First-principles data

RuCo2Ni2Si10 (No. 107) was studied in PBEsol, where its unit cell volume (30 atoms) equals 392.9 Å³ and its volume per atom equals 13.10 Å³.
Within PBEsol, vacancy-ordered double perovskite Cs2TeBr6 is found to have a unit cell volume (Z = 4) of 1286 Å³.
Within PBE, Si-III is found to have a unit cell volume (16 atoms) of 295.4 Å³ and a volume per atom of 18.46 Å³.
Within r2SCAN, SmNi4Sn2 (No. 140) is found to have a cell volume of 454.4 Å³, a number of formula units Z of 4 and a volume per atom of 16.23 Å³.
Within optB86b-vdW, Ni2ZrSn (Fm-3m) is found to have a unit cell volume of 246.4 Å³, a number of formula units Z of 4 and a volume per atom of 15.40 Å³.
Within OFR2, FeIrMnGa (No. 216) is found to have a volume of the conventional unit cell of 208.1 Å³ and a number of atoms in the cell of 16.
Within PBEsol, Ni2RuAl4 (No. 160) is found to have a unit cell volume (hexagonal axes, Z = 3) of 282.1 Å³.
LiYPd (No. 189) was studied in r2SCAN, where its conventional cell volume (Z = 3) equals 180.9 Å³.
RhSiSb (No. 4) was studied in r2SCAN+rVV10, where its conventional cell volume equals 927.4 Å³ and its number of atoms in the cell equals 48.
Within r2SCAN, La18OTe35 (No. 6) is found to have a volume of the conventional unit cell of 1745 Å³, a number of atoms in the cell of 54 and a volume per atom of 32.32 Å³.
Within r2SCAN, MgSn2P2 (No. 36) is found to have a conventional cell volume (20 atoms) of 502.0 Å³.
Within r2SCAN, Ta3Nb4 (No. 139) is found to have a cell volume V of 252.3 Å³ and a number of formula units Z of 2.
Within PBEsol, Au4Ag4Si (I4/mmm) is found to have a cell volume V of 298.2 Å³ and a number of formula units Z of 2.
Within r2SCAN+rVV10, Cd3PbS4 (Pm-3m) is found to have a cell volume (Z = 1) of 172.9 Å³ and a volume per atom of 21.62 Å³.
Within optB88-vdW, NbPtS4 (No. 10) is found to have a unit cell volume of 121.1 Å³, a number of atoms in the cell of 6 and a volume per atom of 20.18 Å³.
RbHgPdCl5 (No. 15) was studied in r2SCAN+rVV10, where its cell volume (32 atoms) equals 897.6 Å³.
IrNiSi2 (No. 31) was studied in PBE, where its volume of the unit cell equals 108.3 Å³ and its number of atoms in the cell equals 8.
Within r2SCAN, beta-B2O3 (No. 36) is found to have a unit cell volume (20 atoms) of 149.0 Å³ and a volume per atom of 7.450 Å³.
Sr2InRh3O8 (R3m) was studied in mBEEF, where its unit cell volume (hexagonal axes, 42 atoms) equals 601.0 Å³ and its volume per atom equals 14.31 Å³.
Within PET-OMat-S+D3(BJ) (machine-learned potential), In4GaAlSb6 (Cm) is found to have a unit cell volume (Z = 2) of 790.5 Å³.
Au9Li2Cu (No. 65) was studied in SevenNet-l3i5 (machine-learned potential), where its cell volume equals 400.0 Å³ and its number of formula units Z equals 2.
Within PBE0, AuNaS (Cmcm) is found to have a volume of the unit cell of 285.6 Å³ and a number of atoms in the cell of 12.
Within PBEsol, K3AuI2 (No. 139) is found to have a unit cell volume of 493.6 Å³ and a number of formula units Z of 2.
Within HSE06, BaCu2As2 (P4/mmm) is found to have a unit cell volume of 105.9 Å³ and a number of formula units Z of 1.